Simulation summary

formula  space group  observed  method  result
MgZrZn3  Cmcm  -  r2SCAN meta-GGA  distance to the convex hull 44 meV/atom; cohesive energy per atom 2.61 eV per atom; electronic DOS g(E<sub>F</sub>) 0.48 per eV per atom; bare electronic specific heat coefficient γ 5.70 mJ/(mol K²); ρ 5.98 g/cm³
Mg<sub>4</sub>P<sub>6</sub>ON<sub>12</sub>  I-43m, cubic  -  first-order quasi-harmonic phonons in HSE06 (with r2SCAN's k-mesh correction)  coefficient of linear thermal expansion α<sub>L</sub> at room temperature, averaged over directions (HSE06 hybrid functional) 3.3 ppm/K; mean α<sub>L</sub> (HSE06, 300–1000 K) 4.9 ppm/K; average Grüneisen parameter at room temperature (HSE06) 0.73; HSE06-calculated thermal pressure slope α<sub>V</sub>·K<sub>T</sub> at room temperature 1.50 MPa/K; HSE06 bulk modulus (Reuss average) at room temperature 151.3 GPa; specific heat at constant pressure at room temperature calculated with HSE06 329 J/(mol K)
hcp hafnium metal (Hf)  -  standard entropy 43.58 J/(mol K) (298 K)  r2SCAN meta-GGA  vibrational entropy at 50 K 6.3 J/(mol K); vibrational entropy at 100 K 17.9 J/(mol K); vibrational entropy at 200 K 33.4 J/(mol K); vibrational entropy at 298 K 43.0 J/(mol K); vibrational entropy at 600 K 60.2 J/(mol K); vibrational entropy at 1000 K 72.9 J/(mol K)
YCu<sub>3</sub>Al<sub>2</sub>  Cmmm, orthorhombic  -  r2SCAN meta-GGA  distance to the convex hull 0.0 meV/atom; cohesive energy per atom 4.28 eV per atom; electronic DOS g(E<sub>F</sub>) 0.38 per eV per atom; bare electronic specific heat coefficient γ 5.28 mJ/(mol K²); ρ 5.89 g/cm³